Calculated properties

* Pb4ZnSe5 in R-3m: PBEsol ΔH_f -0.48 eV/atom
* Zn2MnPN4 in Amm2: r2SCAN-L (remark: doubtful: it includes the strain energy of another functional's geometry) ΔH_f -0.43 eV/atom